Calculated properties

[r²SCAN] K8MnGa4Al3O16(OH)4 (P1): unit-cell volume (Z = 1) = 592.4 Å³
[r²SCAN] Al2Te3 (Cc): unit-cell volume (20 atoms) = 654.6 Å³
[r2SCAN+U] ScTi3O6 (I2_13): unit-cell volume (80 atoms) = 899.2 Å³
[rev-vdW-DF2] Cd2HgZnTe4 (Pm): unit-cell volume (8 atoms) = 270.1 Å³
[r²SCAN] MoZn2 (P6_3/mmc): unit-cell volume (12 atoms) = 164.3 Å³
[SevenNet-l3i5 (machine-learned potential)] In6AlAs6Bi (R3m): unit-cell volume (hexagonal axes, Z = 3) = 1271 Å³
[MS-B86bl] Ti2NiSi2 (P4/mbm): unit-cell volume (10 atoms) = 138.6 Å³, volume per atom = 13.86 Å³
[r²SCAN] PbFCl-type CaBrF (P4/nmm): unit-cell volume (Z = 2) = 123.7 Å³